rhombohedral Mo$_6$S$_8$Sb (space group R$\bar{3}$) was studied in r²SCAN, where its energy above hull equals 88 meV/atom, its cohesive energy equals 4.70 eV/atom, its states at Fermi level equals 0.46 per eV per atom, its unenhanced Sommerfeld coefficient equals 16.1 mJ/(mol K²), its density equals 5.72 g/cm³ and its formation energy with spin-orbit coupling equals -0.699 eV/atom. Within r2SCAN+rVV10, amorphous Si73Al27 oxynitride with 73% N (remark: a learned potential made the glass) is found to have a vibrational entropy at 300 K of 1.32 k_B per atom and a zero-point energy of 106 meV/atom. Within r²SCAN, tetragonal Co$_2$FeIr (space group P4/mmm) is found to have an energy above hull of 40 meV/atom, a cohesive energy of 5.39 eV/atom, a states at Fermi level of 0.66 per eV per atom, an unenhanced Sommerfeld coefficient of 6.20 mJ/(mol K²), a density of 12.27 g/cm³ and a formation energy with spin-orbit coupling of -0.077 eV/atom. hexagonal AgSb$_3$Zr$_5$ (space group P6$_3$/mcm) was studied in r²SCAN, where its isochoric heat capacity (50 K) equals 73.8 J/(mol K), its isochoric heat capacity (100 K) equals 157.5 J/(mol K), its isochoric heat capacity (200 K) equals 204.3 J/(mol K), its isochoric heat capacity (298 K) equals 215.1 J/(mol K), its isochoric heat capacity (600 K) equals 222.3 J/(mol K) and its isochoric heat capacity (1000 K) equals 223.2 J/(mol K). Within r2SCAN+U, rhombohedral Ce$_6$O$_{12}$Pu (space group R$\bar{3}$) is found to have an energy above hull of 0.0 meV/atom, a states at Fermi level of 1.36 per eV per atom, an unenhanced Sommerfeld coefficient of 61.0 mJ/(mol K²), a density of 7.15 g/cm³ and a states at Fermi level with spin-orbit coupling of 1.36 per eV per atom. La2PdP2 (space group P63/mmc) was studied in r²SCAN, where its energy above hull equals 1 meV/atom, its cohesive energy equals 5.34 eV/atom, its states at Fermi level equals 0.22 per eV per atom, its unenhanced Sommerfeld coefficient equals 2.60 mJ/(mol K²) and its density equals 6.21 g/cm³. Within PET-OMAD-S (machine-learned potential), tetragonal AsLa$_2$S (space group P4/mmm) is found to have a lowest optical phonon at the zone centre (negative if imaginary) of 64.73 cm⁻¹, a mean linear thermal expansion coefficient at 300 K of 10.78 10⁻⁶/K, a thermal expansion coefficient across the c axis at 300 K of 10.91 10⁻⁶/K, a thermal expansion coefficient along the c axis at 300 K of 10.53 10⁻⁶/K, a mean Grüneisen parameter at 300 K of 1.578 and a heat capacity at constant pressure at 300 K of 97.72 J/(mol K). Within r²SCAN, monoclinic AlNi$_2$Sc$_8$ (space group C2/m) is found to have an energy above hull of 74 meV/atom, a cohesive energy of 4.33 eV/atom, a states at Fermi level of 0.81 per eV per atom, an unenhanced Sommerfeld coefficient of 21.0 mJ/(mol K²) and a density of 3.61 g/cm³.